Computed values

Calculations on delafossite CuCrO$_{2}$ with PBE+D3 (remark: in its own antiferromagnetic order) yield a total magnetic moment per atom of 0.00 Bohr magnetons per atom.

Calculations on PrZn$_{3}$MnN$_{4}$ in P-1 with r²SCAN (remark: 4f moments left out) yield a total magnetic moment per atom of 0.00 Bohr magnetons per atom.

Calculations on InClF2 in C222_1 with r2SCAN+rVV10 yield a total magnetic moment per atom of 0.00 Bohr magnetons per atom.

With r²SCAN, we obtain for Hf3Co6Si2 in Im-3m a total magnetic moment per atom of 0.40 Bohr magnetons per atom.